{"formula": "SiTi", "sg": "#63", "xc": "DFT-r2SCAN", "unit cell volume [Å³]": 118.0, "number of formula units Z": 4}
{"formula": "Mg4Sb2O", "sg": "I4/mmm", "xc": "DFT-r2SCAN", "unit cell volume [Å³]": 268.9, "number of formula units Z": 2}
{"formula": "Ba2UCrO6", "sg": "Fm-3m", "xc": "DFT-PBEsol", "unit cell volume (Z = 4) [Å³]": 559.4}
{"formula": "Sr2Nb2O7", "sg": "Cmc21", "xc": "SevenNet-0 (machine-learned potential)", "unit cell volume [Å³]": 636.8, "number of formula units Z": 4, "volume per atom [Å³]": 14.47}
{"formula": "MgO", "sg": "Fm-3m", "xc": "DFT-r2SCAN", "unit cell volume (8 atoms) [Å³]": 73.84}
{"formula": "CrF5FrRa", "sg": "#139", "xc": "r²SCAN+U+rVV10", "unit cell volume [Å³]": 659.2, "number of atoms in the cell": 32}
{"formula": "Al2SbBi", "sg": "P-4m2", "xc": "DFT-HSE06", "unit cell volume [Å³]": 122.5, "number of atoms in the cell": 4}
{"formula": "Br6InNa2Sc", "sg": "#146", "xc": "DFT (LDA)", "unit cell volume (hexagonal axes) [Å³]": 865.1, "number of atoms in the cell": 30}